compound, symmetry, system, functional, mean phonon thermal conductivity at 300 K calculated with the r2SCAN functional [W/(m K)], "worst-direction phonon thermal conductivity kph at 300 K (Boltzmann transport, r2SCAN) [W/(m K)]", κL anisotropy (max/min) at 300 K from the r²SCAN phonon BTE, "mean relative phonon linewidth at 300 K (BTE, r2SCAN) [%]", "relative coherence contribution to the lattice thermal conductivity at 300 K (BTE, r2SCAN) [%]", experiment
rhombohedral LaAlO3, No. 167, temperature: 300, Boltzmann equation in r2SCAN, 10.0, 9.41, 1.19, 2.07, 7.46, "thermal conductivity = 0.32 W/(cm K), or 32 W/(m K) (single crystal, substrate at superconducting YBCO bolometer operating temperature)"